Simulation summary

Compound  Symmetry  Method  Calculated energy band gap [eV]
lithium silver chloride LiAg5Cl8  I-4  HSE06  0.00